HSE06 + SOC gives CaYCuTe3 in P21/m a undoped Seebeck coefficient (600 K) of -185 μV/K and a undoped Seebeck coefficient (900 K) of -148 μV/K.

r2SCAN + SOC predicts that Zr2SeS3 in Pmn21 (remark: The undoped crystal's own electrons and holes change the coefficient by 10 μV/K or more up to 10¹⁸ per cm³ at 900 K, and the second set's often at heavier doping and lower temperature too. Those values hang on the gap, and on giving electrons and holes the same relaxation time. r2SCAN usually makes a gap too narrow. HSE06 gives these bands a gap of 1.45 eV) has a undoped Seebeck coefficient (600 K) of 30 μV/K.

r2SCAN + SOC gives CaCdSn in P-62m (remark: The undoped crystal's own electrons and holes change the coefficient by 10 μV/K or more up to 10²⁰ per cm³ at 300 K, up to 10²⁰ at 600 K and up to 10²⁰ at 900 K, and the second set's often at heavier doping and lower temperature too. Those values, of which some even have their sign reversed, hang on the overlap, and on giving electrons and holes the same relaxation time. r2SCAN can close a real gap. HSE06 gives these bands no gap) a undoped Seebeck coefficient (a, 300 K) of -87 μV/K, a undoped Seebeck coefficient (a, 600 K) of -101 μV/K, a undoped Seebeck coefficient (a, 900 K) of -97 μV/K, a undoped Seebeck coefficient (c, 300 K) of -22 μV/K, a undoped Seebeck coefficient (c, 600 K) of -26 μV/K and a undoped Seebeck coefficient (c, 900 K) of -30 μV/K.

HSE06 + SOC predicts that BiZnO3 in R3 has a undoped Seebeck coefficient (900 K) of -441 μV/K.

HSE06 + SOC gives Ba3Ag2Te4 in C2/m a undoped Seebeck coefficient (900 K) of -217 μV/K.

HSE06 + SOC predicts that InN (indium nitride) has a undoped Seebeck coefficient (600 K) of -468 μV/K and a undoped Seebeck coefficient (900 K) of -299 μV/K.

r2SCAN + SOC predicts that BaMg2Si2 in I4/mmm (remark: The undoped crystal's own electrons and holes change the coefficient by 10 μV/K or more up to 10²¹ per cm³ at 300 K, up to 10²¹ at 600 K and up to 10²¹ at 900 K, and the second set's often at heavier doping and lower temperature too. Those values, of which some even have their sign reversed, hang on the overlap, and on giving electrons and holes the same relaxation time. r2SCAN can close a real gap. HSE06 gives these bands no gap) has a undoped Seebeck coefficient (a, 300 K) of 2 μV/K, a undoped Seebeck coefficient (a, 600 K) of 4 μV/K, a undoped Seebeck coefficient (a, 900 K) of 8 μV/K, a undoped Seebeck coefficient (c, 300 K) of 4 μV/K, a undoped Seebeck coefficient (c, 600 K) of -17 μV/K and a undoped Seebeck coefficient (c, 900 K) of -56 μV/K.

HSE06 + SOC gives Ag2CdSnSe2S2 in Fmm2 a undoped Seebeck coefficient (600 K) of -469 μV/K and a undoped Seebeck coefficient (900 K) of -325 μV/K.

r2SCAN + SOC predicts that Lu3TlC in Pm-3m (remark: The undoped crystal's own electrons and holes change the coefficient by 10 μV/K or more up to 10²⁰ per cm³ at 300 K, up to 10²⁰ at 600 K and up to 10²¹ at 900 K, and the second set's often at heavier doping and lower temperature too. Those values, of which some even have their sign reversed, hang on the overlap, and on giving electrons and holes the same relaxation time. r2SCAN can close a real gap. HSE06 gives these bands no gap) has a undoped Seebeck coefficient (300 K) of -64 μV/K, a undoped Seebeck coefficient (600 K) of -51 μV/K and a undoped Seebeck coefficient (900 K) of -37 μV/K.

r2SCAN + SOC predicts that Ba3AlP3 in Cmce (remark: The undoped crystal's own electrons and holes change the coefficient by 10 μV/K or more up to 10¹⁸ per cm³ at 900 K, and the second set's often at heavier doping and lower temperature too. Those values hang on the gap, and on giving electrons and holes the same relaxation time. r2SCAN usually makes a gap too narrow. HSE06 gives these bands a gap of 1.31 eV) has a undoped Seebeck coefficient (600 K) of -202 μV/K and a undoped Seebeck coefficient (900 K) of -192 μV/K.

HSE06 + SOC gives CuMg2InSe4 in Cm a undoped Seebeck coefficient (600 K) of -584 μV/K and a undoped Seebeck coefficient (900 K) of -398 μV/K.

r2SCAN + SOC gives CuGeON in Pmc21 (remark: The undoped crystal's own electrons and holes change the coefficient by 10 μV/K or more up to 10¹⁸ per cm³ at 900 K, and the second set's often at heavier doping and lower temperature too. Those values hang on the gap, and on giving electrons and holes the same relaxation time. r2SCAN usually makes a gap too narrow. HSE06 gives these bands a gap of 2.30 eV) a undoped Seebeck coefficient (600 K) of -399 μV/K and a undoped Seebeck coefficient (900 K) of -280 μV/K.

r2SCAN + SOC predicts that AgAlTeS in I212121 has a undoped Seebeck coefficient (a, 900 K) of -450 μV/K, a undoped Seebeck coefficient (b, 900 K) of -618 μV/K and a undoped Seebeck coefficient (c, 900 K) of -652 μV/K.

r2SCAN + SOC predicts that Pr2BiN in P4/nmm (remark: The undoped crystal's own electrons and holes change the coefficient by 10 μV/K or more up to 10²⁰ per cm³ at 300 K, up to 10²¹ at 600 K and up to 10²¹ at 900 K, and the second set's often at heavier doping and lower temperature too. Those values, of which some even have their sign reversed, hang on the overlap, and on giving electrons and holes the same relaxation time. r2SCAN can close a real gap. In the DFT code and without spin-orbit coupling, HSE06 gives these bands no gap) has a undoped Seebeck coefficient (300 K) of 7 μV/K, a undoped Seebeck coefficient (600 K) of 1 μV/K and a undoped Seebeck coefficient (900 K) of -6 μV/K.

r2SCAN + SOC predicts that CuAuSe4 in P21/m (remark: The undoped crystal's own electrons and holes change the coefficient by 10 μV/K or more up to 10¹⁹ per cm³ at 300 K, up to 10²⁰ at 600 K and up to 10²⁰ at 900 K, and the second set's often at heavier doping and lower temperature too. Those values, of which some even have their sign reversed, hang on the gap, and on giving electrons and holes the same relaxation time. r2SCAN usually makes a gap too narrow. HSE06 gives these bands a gap of 0.52 eV) has a undoped Seebeck coefficient (best conducting, 600 K) of -181 μV/K, a undoped Seebeck coefficient (best conducting, 900 K) of -161 μV/K, a undoped Seebeck coefficient (second, 300 K) of 289 μV/K, a undoped Seebeck coefficient (second, 600 K) of 197 μV/K and a undoped Seebeck coefficient (second, 900 K) of 156 μV/K.

HSE06 + SOC gives W3MoSe6S2 in P3m1 a undoped Seebeck coefficient (a, 600 K) of -171 μV/K and a undoped Seebeck coefficient (a, 900 K) of -131 μV/K.

r2SCAN + SOC gives Sn2TeS6 in P-31m (remark: The undoped crystal's own electrons and holes change the coefficient by 10 μV/K or more up to 10¹⁸ per cm³ at 900 K, and the second set's often at heavier doping and lower temperature too. Those values hang on the gap, and on giving electrons and holes the same relaxation time. r2SCAN usually makes a gap too narrow. HSE06 gives these bands a gap of 1.36 eV) a undoped Seebeck coefficient (600 K) of -246 μV/K and a undoped Seebeck coefficient (900 K) of -184 μV/K.

HSE06 + SOC gives Y2Ti2O5S2 (YTOS) in I4/mmm a undoped Seebeck coefficient (900 K) of -234 μV/K.

r2SCAN + SOC predicts that SrRh2(SeO3)4 in P2/m has a undoped Seebeck coefficient (best conducting, 900 K) of -192 μV/K, a undoped Seebeck coefficient (second, 900 K) of -817 μV/K and a undoped Seebeck coefficient (third, 900 K) of -567 μV/K.

HSE06 predicts that TmCuSn in P63/mmc has a undoped Seebeck coefficient (a, 300 K) of -4 μV/K, a undoped Seebeck coefficient (a, 600 K) of -8 μV/K, a undoped Seebeck coefficient (a, 900 K) of -12 μV/K, a undoped Seebeck coefficient (c, 300 K) of 8 μV/K, a undoped Seebeck coefficient (c, 600 K) of 13 μV/K and a undoped Seebeck coefficient (c, 900 K) of 17 μV/K.

r2SCAN + SOC gives BaInAsO in Pmc21 (remark: The undoped crystal's own electrons and holes change the coefficient by 10 μV/K or more up to 10¹⁸ per cm³ at 600 K and up to 10¹⁹ at 900 K, and the second set's often at heavier doping and lower temperature too. Those values hang on the gap, and on giving electrons and holes the same relaxation time. r2SCAN usually makes a gap too narrow. HSE06 gives these bands a gap of 1.08 eV) a undoped Seebeck coefficient (a, 600 K) of -591 μV/K, a undoped Seebeck coefficient (a, 900 K) of -441 μV/K, a undoped Seebeck coefficient (b, 600 K) of -575 μV/K, a undoped Seebeck coefficient (b, 900 K) of -437 μV/K, a undoped Seebeck coefficient (c, 600 K) of 481 μV/K and a undoped Seebeck coefficient (c, 900 K) of 384 μV/K.

HSE06 + SOC gives IrSbS4 in C2/m a undoped Seebeck coefficient (best conducting, 900 K) of 76 μV/K, a undoped Seebeck coefficient (second, 900 K) of -45 μV/K and a undoped Seebeck coefficient (third, 900 K) of 232 μV/K.

HSE06 + SOC gives AgCuInGaTe4 in I-4 a undoped Seebeck coefficient (a, 600 K) of -480 μV/K, a undoped Seebeck coefficient (a, 900 K) of -309 μV/K, a undoped Seebeck coefficient (c, 600 K) of -451 μV/K and a undoped Seebeck coefficient (c, 900 K) of -266 μV/K.

HSE06 + SOC gives Cu4SnP10 in R3m a undoped Seebeck coefficient (a, 600 K) of -560 μV/K, a undoped Seebeck coefficient (a, 900 K) of -445 μV/K, a undoped Seebeck coefficient (c, 600 K) of -368 μV/K and a undoped Seebeck coefficient (c, 900 K) of -179 μV/K.

r2SCAN + SOC gives Cu3PO4 in P-3m1 (remark: The undoped crystal's own electrons and holes change the coefficient by 10 μV/K or more up to 10¹⁹ per cm³ at 600 K and up to 10²⁰ at 900 K, and the second set's often at heavier doping and lower temperature too. Those values, of which some even have their sign reversed, hang on the gap, and on giving electrons and holes the same relaxation time. r2SCAN usually makes a gap too narrow. HSE06 gives these bands a gap of 1.96 eV) a undoped Seebeck coefficient (a, 600 K) of -478 μV/K, a undoped Seebeck coefficient (a, 900 K) of -351 μV/K, a undoped Seebeck coefficient (c, 600 K) of -350 μV/K and a undoped Seebeck coefficient (c, 900 K) of -185 μV/K.

r2SCAN + SOC predicts that Bi2OS2 in P4/nmm (remark: The undoped crystal's own electrons and holes change the coefficient by 10 μV/K or more up to 10¹⁸ per cm³ at 600 K and up to 10¹⁹ at 900 K, and the second set's often at heavier doping and lower temperature too. Those values, of which some even have their sign reversed, hang on the gap, and on giving electrons and holes the same relaxation time. r2SCAN usually makes a gap too narrow. HSE06 gives these bands a gap of 0.64 eV) has a undoped Seebeck coefficient (300 K) of -112 μV/K, a undoped Seebeck coefficient (600 K) of -64 μV/K and a undoped Seebeck coefficient (900 K) of -55 μV/K.

r2SCAN + SOC predicts that chalcopyrite lithium indium telluride in I-42d has a undoped Seebeck coefficient (a, 900 K) of -151 μV/K and a undoped Seebeck coefficient (c, 900 K) of 334 μV/K.

HSE06 + SOC predicts that 1T-zirconium disulfide has a undoped Seebeck coefficient (900 K) of -71 μV/K.

HSE06 + SOC gives Sr4SbNTe in Cmcm a undoped Seebeck coefficient (600 K) of -222 μV/K and a undoped Seebeck coefficient (900 K) of -169 μV/K.

HSE06 + SOC predicts that ordered GeSe0.8S0.2 in C2/m has a undoped Seebeck coefficient (third, 300 K) of 159 μV/K, a undoped Seebeck coefficient (third, 600 K) of 91 μV/K and a undoped Seebeck coefficient (third, 900 K) of 65 μV/K.

HSE06 + SOC predicts that beta-As2Te3 in R-3m has a undoped Seebeck coefficient (300 K) of -163 μV/K, a undoped Seebeck coefficient (600 K) of -95 μV/K and a undoped Seebeck coefficient (900 K) of -82 μV/K.

r2SCAN + SOC gives AgSn2TeS3 in R-3m (remark: The undoped crystal's own electrons and holes change the coefficient by 10 μV/K or more up to 10¹⁹ per cm³ at 300 K, up to 10²⁰ at 600 K and up to 10²¹ at 900 K, and the second set's often at heavier doping and lower temperature too. Those values, of which some even have their sign reversed, hang on the gap, and on giving electrons and holes the same relaxation time. r2SCAN usually makes a gap too narrow. HSE06 gives these bands a gap of 0.49 eV) a undoped Seebeck coefficient (300 K) of 16 μV/K, a undoped Seebeck coefficient (600 K) of -32 μV/K and a undoped Seebeck coefficient (900 K) of -53 μV/K.